Simulation summary

strontium palladium germanide SrPdGe₃ [I4mm, no. 107], external pressure of 5 GPa by SevenNet-0 (machine-learned potential) -> lowest optical phonon frequency at Γ (imaginary shown as negative) 61.88 cm-1
GeSi3 [P2/m], -1.5% biaxial strain in the (010) plane by HSE06 -> lowest optical phonon frequency at Γ (imaginary shown as negative) 80.14 cm-1
rock-salt lead monosulfide, uniaxial strain ∥ [110]: +1.5% by rVV10 -> lowest optical phonon frequency at Γ (imaginary shown as negative) 44.28 cm-1
Pb₄H₆Cl₁₀Si₄ [P-1, no. 2] by rVV10 -> lowest optical phonon frequency at Γ (imaginary shown as negative) 21.24 cm-1